Computed values

Zr<sub>2</sub>Pd<sub>5</sub>Zn<sub>5</sub> (space group Cm) was studied in GGA-PBE, where its unit cell volume (24 atoms) equals 395.3 Å³.